Computed values

crystal & symmetry & theory & result \\
\hline
Sr2CuO6H6 & P2_1/c & r2SCAN+U, with HSE06's ε∞ & max. Gamma-point phonon frequency (incl. LO/TO splitting) 3697 1/cm; static birefringence 0.91 \\
NiWO9P2 & Pnma & r2SCAN+U, with HSE06's ε∞ & max. Gamma-point phonon frequency (incl. LO/TO splitting) 1245 1/cm; highest principal index of refraction 1.86 \\